With G0W0@HSE06 with spin-orbit coupling, we obtain for Na3CdBiO (Cmcm) (start: HSE06) an energy margin of the topological classification (G0W0) of 0.31 eV, an E_inv (G0W0, negative for inverted bands) of -0.31 eV and a lasting inversion energy from one-shot GW of -0.31 eV.